MnScZr2 in I4/mmm, #139
functional: r2SCAN meta-GGA
d ln μ/d ln V of the magnetic moment μ: 0.58
bulk modulus: 73.8 GPa

G-phase Fe16Nb6Si7
functional: r2SCAN meta-GGA
d ln μ/d ln V of the magnetic moment μ: 1.50
bulk modulus: 177 GPa

YTiMnGe2 in I-4m2
functional: r2SCAN meta-GGA
d ln μ/d ln V of the magnetic moment μ: 1.05
bulk modulus: 88.4 GPa

Co2Ni2Rh in C2/m
functional: r2SCAN meta-GGA
d ln μ/d ln V of the magnetic moment μ: 0.52
bulk modulus: 225 GPa